[DFT-r2SCAN] K2NbF7 (space group P2_1/c): mean on-site interatomic force constant (IFC) for K = 44 N/m, mean on-site interatomic force constant (IFC) for Nb = 688 N/m, mean on-site interatomic force constant (IFC) for F = 136 N/m
[DFT-r2SCAN] Pr2ThS5 (space group Pnma): mean on-site interatomic force constant (IFC) for Pr = 108 N/m, mean on-site interatomic force constant (IFC) for Th = 197 N/m, mean on-site interatomic force constant (IFC) for S = 103 N/m